Computed values

[r²SCAN] MnFe (space group Cm): energy above the convex hull = 64 meV atom⁻¹, cohesive energy = 3.88 eV atom⁻¹, Fermi-level density of states = 0.66 per eV per atom, bare linear specific-heat coefficient γb = 3.14 mJ/(mol K²), crystallographic density Dx = 7.26 g/cm³
[r²SCAN] CuAu₂Zn (space group I4̄m2): energy above the convex hull = 16 meV atom⁻¹, cohesive energy = 3.19 eV atom⁻¹, Fermi-level density of states = 0.28 per eV per atom, bare linear specific-heat coefficient γb = 2.64 mJ/(mol K²), crystallographic density Dx = 14.34 g/cm³, formation energy per atom including spin-orbit coupling = -0.149 eV atom⁻¹
[r²SCAN] ScSe (space group P6̄m2): energy above the convex hull = 62 meV atom⁻¹, cohesive energy = 5.05 eV atom⁻¹, Fermi-level density of states = 0.28 per eV per atom, bare linear specific-heat coefficient γb = 1.32 mJ/(mol K²), crystallographic density Dx = 4.96 g/cm³
[PBEsol+DMFT] TiRuAl₄ (space group Amm2): Sommerfeld coefficient γ = 6.852 mJ/(mol K²)
[r²SCAN] FrSbBrF3 (space group P-1): molar heat capacity at constant volume at 50 K = 69.6 J/(mol K), molar heat capacity at constant volume at 100 K = 100.2 J/(mol K), molar heat capacity at constant volume at 200 K = 125.4 J/(mol K), molar heat capacity at constant volume at 298 K = 136.2 J/(mol K), molar heat capacity at constant volume at 600 K = 145.8 J/(mol K), molar heat capacity at constant volume at 1000 K = 148.2 J/(mol K)
[r2SCAN+rVV10] Ba₃Mg₂As₄ (space group C2/m): molar heat capacity at constant volume at 50 K = 93.6 J/(mol K), molar heat capacity at constant volume at 100 K = 162.0 J/(mol K), molar heat capacity at constant volume at 200 K = 203.4 J/(mol K), molar heat capacity at constant volume at 298 K = 214.2 J/(mol K), molar heat capacity at constant volume at 600 K = 222.3 J/(mol K), molar heat capacity at constant volume at 1000 K = 223.2 J/(mol K)
[PBEsol+DMFT] Mo₂Co₃Cu (space group P6̄m2): Sommerfeld coefficient γ = 24.468 mJ/(mol K²)
[PBEsol+DMFT] Ir3Co (space group P-6m2): Sommerfeld coefficient γ = 25.896 mJ/(mol K²)